DFT results

V3Al (space group P4/mmm)
functional: r2SCAN
calculated electronic band gap: 0.00 eV
observed: V3Al (phase not stated): band gap = 0 eV (a metal, no gap)

MgBiO3 (space group R-3), +1% isotropic strain within the (10-10) plane
functional: HSE06
calculated electronic band gap: 1.89 eV